DFT results

La₄Si₂O₈NF (P2₁, No. 4)
functional: r2SCAN
net magnetic moment: 0.00 μB per formula unit

SrGePN3 (Cmc21)
functional: r2SCAN
magnetic moment: 0.00 μB per formula unit